Task: estimate the r2SCAN+rVV10 result for FrGdMnSe3 (space group Cmcm, no. 63).
Answer: field gradient Vzz (Fr) 14.6 ×10²¹ V/m², field gradient's asymmetry (Fr) 0.34, field gradient Vzz (Gd) 6.19 ×10²¹ V/m², field gradient's asymmetry (Gd) 0.47, quadrupole coupling size (Gd) 190 MHz and highest NQR line (Gd) 98.6 MHz

Task: estimate the r²SCAN result for Tl2CuMnS4 (space group Fddd).
Answer: field gradient Vzz (Mn) 0.47 ×10²¹ V/m², field gradient's asymmetry (Mn) 1, quadrupole coupling size (Mn) 3.72 MHz, highest NQR line (Mn) 0.986 MHz, field gradient Vzz (S) -5.23 ×10²¹ V/m² and field gradient's asymmetry (S) 0.97

Task: estimate the r²SCAN result for Sr2Rh2Ir (space group Immm, no. 71).
Answer: field gradient Vzz (Sr) -6.88 ×10²¹ V/m², field gradient's asymmetry (Sr) 0.27, quadrupole coupling size (Sr) 50.8 MHz, highest NQR line (Sr) 8.41 MHz and field gradient Vzz (Rh) -4.34 ×10²¹ V/m²

Q: What does r²SCAN give for Ca2NiC2 (space group C2/c, no. 15)?
A: The field gradient Vzz (Ca) is 3.43 ×10²¹ V/m², the field gradient's asymmetry (Ca) is 0.44, the quadrupole coupling size (Ca) is 3.39 MHz, the highest NQR line (Ca) is 0.712 MHz, the field gradient Vzz (Ni) is -4.93 ×10²¹ V/m² and the field gradient's asymmetry (Ni) is 0.13.

Task: estimate the r²SCAN result for YCo2BP (space group I4mm, no. 107).
Answer: field gradient Vzz (Y) -2.08 ×10²¹ V/m², field gradient's asymmetry (Y) 0.00, field gradient Vzz (Co) 3.28 ×10²¹ V/m², field gradient's asymmetry (Co) 0.61, quadrupole coupling size (Co) 33.3 MHz and highest NQR line (Co) 6.87 MHz

Task: estimate the r2SCAN+U+rVV10 result for C4H14Br2N2NiO6 (space group P2_1/c, no. 14).
Answer: field gradient Vzz (N) 1.90 ×10²¹ V/m², field gradient's asymmetry (N) 0.18, quadrupole coupling size (N) 0.941 MHz, highest NQR line (N) 0.748 MHz, field gradient Vzz (Ni) 1.95 ×10²¹ V/m² and field gradient's asymmetry (Ni) 0.60

Q: What does r2SCAN+rVV10 give for Ba3SiO (space group Pm-3m)?
A: The field gradient Vzz (Ba) is -14.3 ×10²¹ V/m², the field gradient's asymmetry (Ba) is 0.00, the quadrupole coupling size (Ba) is 81.8 MHz, the highest NQR line (Ba) is 40.9 MHz, the field gradient Vzz (Si) is 0.00 ×10²¹ V/m² and the field gradient Vzz (O) is 0.00 ×10²¹ V/m².

Task: estimate the r2SCAN+rVV10 result for C8H16CuN6O7 (space group P-1, no. 2).
Answer: field gradient Vzz (Cu) -13.0 ×10²¹ V/m², field gradient's asymmetry (Cu) 0.18, quadrupole coupling size (Cu) 69.3 MHz and highest NQR line (Cu) 34.8 MHz

Q: What does r2SCAN+rVV10 give for Cs2Gd2SeS3 (space group P3m1, no. 156)?
A: The field gradient Vzz (Se) is 0.97 ×10²¹ V/m² and the field gradient's asymmetry (Se) is 0.02.

Task: estimate the r2SCAN+rVV10 result for CsK2GaSb2 (space group Ibam, no. 72).
Answer: field gradient Vzz (Sb) -22.9 ×10²¹ V/m², field gradient's asymmetry (Sb) 0.64, quadrupole coupling size (Sb) 300 MHz and highest NQR line (Sb) 84.3 MHz

Task: estimate the r²SCAN result for GdTi6Sn4 (space group R-3m, no. 166).
Answer: field gradient Vzz (Gd) -7.09 ×10²¹ V/m², field gradient's asymmetry (Gd) 0.00, quadrupole coupling size (Gd) 218 MHz, highest NQR line (Gd) 109 MHz, field gradient Vzz (Ti) -3.03 ×10²¹ V/m² and field gradient's asymmetry (Ti) 0.12

Task: estimate the r²SCAN result for Pd4Pt4Sb (space group I4/mmm, no. 139).
Answer: field gradient Vzz (Pd) -3.37 ×10²¹ V/m², quadrupole coupling size (Pd) 53.7 MHz, highest NQR line (Pd) 15.9 MHz, field gradient Vzz (Sb) 2.54 ×10²¹ V/m² and field gradient's asymmetry (Sb) 0.00

Task: estimate the r²SCAN result for SrNiGe2Si (space group I4mm, no. 107).
Answer: field gradient Vzz (Sr) 2.32 ×10²¹ V/m², field gradient's asymmetry (Sr) 0.00, quadrupole coupling size (Sr) 17.1 MHz, highest NQR line (Sr) 2.86 MHz, field gradient Vzz (Ni) -1.99 ×10²¹ V/m² and field gradient's asymmetry (Ni) 0.00

Task: estimate the r2SCAN+rVV10 result for Cs2PbBi (space group Pbcm, no. 57).
Answer: field gradient Vzz (Pb) -23.0 ×10²¹ V/m², field gradient's asymmetry (Pb) 0.90, field gradient Vzz (Bi) -67.7 ×10²¹ V/m², field gradient's asymmetry (Bi) 0.41, quadrupole coupling size (Bi) 691 MHz and highest NQR line (Bi) 114 MHz

Q: What does r²SCAN give for Cs2RbPbF6 (space group R-3m)?
A: The field gradient Vzz (Rb) is -1.45 ×10²¹ V/m², the field gradient's asymmetry (Rb) is 0.00, the quadrupole coupling size (Rb) is 4.67 MHz and the highest NQR line (Rb) is 2.33 MHz.

Q: What does r2SCAN+rVV10 give for Y4Sb2PS (space group P2/m, no. 10)?
A: The field gradient Vzz (P) is -0.86 ×10²¹ V/m², the field gradient's asymmetry (P) is 0.69, the field gradient Vzz (S) is -1.42 ×10²¹ V/m², the field gradient's asymmetry (S) is 0.58, the quadrupole coupling size (S) is 2.39 MHz and the highest NQR line (S) is 1.26 MHz.

Q: What does r2SCAN+rVV10 give for C18H20Cu2I2N2O4S2 (space group P-1, no. 2)?
A: The field gradient Vzz (N) is -6.62 ×10²¹ V/m², the field gradient's asymmetry (N) is 0.12, the quadrupole coupling size (N) is 3.27 MHz, the highest NQR line (N) is 2.55 MHz, the field gradient Vzz (Cu) is -3.77 ×10²¹ V/m² and the field gradient's asymmetry (Cu) is 0.41.

Q: What does r²SCAN give for Zr3Sn (space group Pm-3m, no. 221)?
A: The field gradient Vzz (Zr) is -6.70 ×10²¹ V/m², the field gradient's asymmetry (Zr) is 0.00, the quadrupole coupling size (Zr) is 28.5 MHz, the highest NQR line (Zr) is 8.55 MHz and the field gradient Vzz (Sn) is 0.00 ×10²¹ V/m².

Q: What does r²SCAN give for YPb3 (space group Pm-3m, no. 221)?
A: The field gradient Vzz (Y) is 0.00 ×10²¹ V/m², the field gradient Vzz (Pb) is 36.6 ×10²¹ V/m² and the field gradient's asymmetry (Pb) is 0.00.

Task: estimate the r²SCAN result for RhSbS3 (space group Pnma, no. 62).
Answer: field gradient Vzz (Rh) 2.28 ×10²¹ V/m², field gradient's asymmetry (Rh) 0.84, field gradient Vzz (Sb) -24.7 ×10²¹ V/m², field gradient's asymmetry (Sb) 0.14, quadrupole coupling size (Sb) 325 MHz and highest NQR line (Sb) 97.1 MHz

Task: estimate the r²SCAN result for Ce8CoS17 (space group C2/m).
Answer: field gradient Vzz (Co) -2.35 ×10²¹ V/m², field gradient's asymmetry (Co) 0.15, quadrupole coupling size (Co) 23.8 MHz and highest NQR line (Co) 5.10 MHz

Task: estimate the r²SCAN result for Co4SnSe8 (space group F-43m, no. 216).
Answer: field gradient Vzz (Co) -1.02 ×10²¹ V/m², field gradient's asymmetry (Co) 0.00, quadrupole coupling size (Co) 10.4 MHz, highest NQR line (Co) 2.23 MHz and field gradient Vzz (Sn) 0.00 ×10²¹ V/m²

Q: What does r²SCAN give for CrAu14In (space group Amm2, no. 38)?
A: The field gradient Vzz (Cr) is -1.47 ×10²¹ V/m², the field gradient's asymmetry (Cr) is 0.90, the quadrupole coupling size (Cr) is 5.32 MHz, the highest NQR line (Cr) is 3.00 MHz, the field gradient Vzz (In) is -4.36 ×10²¹ V/m² and the field gradient's asymmetry (In) is 0.33.

Q: What does r2SCAN+U give for cubic quadruple perovskite CdMn7O12?
A: The field gradient Vzz (Cd) is 0.00 ×10²¹ V/m², the field gradient Vzz (O) is -7.22 ×10²¹ V/m², the field gradient's asymmetry (O) is 0.61, the quadrupole coupling size (O) is 4.47 MHz and the highest NQR line (O) is 1.26 MHz.

Q: What does r²SCAN give for NaEuP2S6 (space group P-1, no. 2)?
A: The field gradient Vzz (Na) is 0.83 ×10²¹ V/m², the field gradient's asymmetry (Na) is 0.64, the quadrupole coupling size (Na) is 2.08 MHz and the highest NQR line (Na) is 1.11 MHz.

Q: What does r2SCAN+rVV10 give for Y6Ge3TeS2 (space group C2/m, no. 12)?
A: The field gradient Vzz (Te) is -4.76 ×10²¹ V/m², the field gradient's asymmetry (Te) is 0.81, the field gradient Vzz (S) is -1.23 ×10²¹ V/m², the field gradient's asymmetry (S) is 0.62, the quadrupole coupling size (S) is 2.06 MHz and the highest NQR line (S) is 1.09 MHz.

Task: estimate the r²SCAN result for La2HgO2S2 (space group P42/nmc).
Answer: field gradient Vzz (La) 8.88 ×10²¹ V/m², quadrupole coupling size (La) 44.3 MHz, highest NQR line (La) 9.48 MHz, field gradient Vzz (O) 0.72 ×10²¹ V/m² and field gradient's asymmetry (O) 0.32

Q: What does r2SCAN+rVV10 give for Ag2MnGeSe4 (space group Pmn2_1, no. 31)?
A: The field gradient Vzz (Ge) is 0.93 ×10²¹ V/m², the field gradient's asymmetry (Ge) is 0.27, the quadrupole coupling size (Ge) is 4.39 MHz and the highest NQR line (Ge) is 0.728 MHz.

Task: estimate the r2SCAN+rVV10 result for CoPtS4 (space group C2/m, no. 12).
Answer: field gradient Vzz (Co) 2.89 ×10²¹ V/m², field gradient's asymmetry (Co) 0.36, quadrupole coupling size (Co) 29.4 MHz and highest NQR line (Co) 6.20 MHz

Q: What does r²SCAN give for YPt6B2 (space group P6/mmm, no. 191)?
A: The field gradient Vzz (Y) is 9.98 ×10²¹ V/m², the field gradient's asymmetry (Y) is 0.00 and the field gradient's asymmetry (B) is 0.00.

Q: What does r2SCAN+rVV10 give for Ba2LaS3 (space group C2/m, no. 12)?
A: The field gradient Vzz (La) is 1.49 ×10²¹ V/m², the field gradient's asymmetry (La) is 0.19, the quadrupole coupling size (La) is 7.40 MHz and the highest NQR line (La) is 1.58 MHz.

Task: estimate the r²SCAN result for Hf2ZrNiCu2Ga3 (space group Amm2).
Answer: field gradient Vzz (Cu) -3.58 ×10²¹ V/m², field gradient's asymmetry (Cu) 0.16, quadrupole coupling size (Cu) 19.1 MHz and highest NQR line (Cu) 9.57 MHz